Computed values

DFT (r2SCAN) gives the (1 0 -1) surface of BiO<sub>6</sub>TcV [P1] (remark: may be polar) an E<sub>surf</sub> of 0.74 J/m^2.

DFT (r2SCAN) gives the (0 4 1) surface of Ho<sub>5</sub>Os<sub>2</sub>Te<sub>2</sub> [Cmcm] an E<sub>surf</sub> of 0.77 J/m^2.

DFT (LDA) predicts that the (010) surface of Ti2N2O [Cmc21] (12.0 Å film) (remark: doubtful: it includes the strain energy of another functional's geometry) has an E<sub>surf</sub> of 1.56 J/m^2.

DFT (r2SCAN) predicts that the (110) surface of BaGeSb2 [I-42d] has an E<sub>surf</sub> of 0.32 J/m^2.

DFT (r2SCAN) predicts that the (0 1 3) surface of GeNbNi [Pnma] (no spin) has an E<sub>surf</sub> of 2.19 J/m^2.

optB88-vdW predicts that the (10-11) surface of SrMn2F6 [P-31m] (10.5 Å film) (remark: doubtful: it includes the strain energy of another functional's geometry) has an E<sub>surf</sub> of 0.66 J/m^2.

r2SCAN+rVV10 gives the (1 0 0) surface of ullmannite-type IrSbSe an E<sub>surf</sub> of 1.45 J/m^2.

r2SCAN+rVV10 gives the (11-26) surface of S<sub>3</sub>Sb<sub>4</sub> [R-3m] (remark: perhaps lowered by a distortion) an E<sub>surf</sub> of 0.46 J/m^2.